DFT results

| formula | symmetry | system | method | remark | ZPL of the conduction-band-to-defect transition (initial charge state 0) [eV] | Franck–Condon relaxation energy on electron trapping by the 0 charge state [eV] | avg. phonon energy (e⁻ capture at q = 0) [meV] | Huang–Rhys factor (lower bound) for electron capture in the 0 charge state | classical nonradiative multiphonon (NMP) barrier for electron capture in charge state 0 [eV] | peak emission energy Eem for electron capture at charge 0 (if radiative) [eV] |
|---|---|---|---|---|---|---|---|---|---|---|
| K2ZrGe2O7 | C2/c | Al on Ge's site | r²SCAN with HSE06 band edges | further charges may be stable | 4.05 | 1.64 | 51 | 32.3 | 0.89 | 2.41 |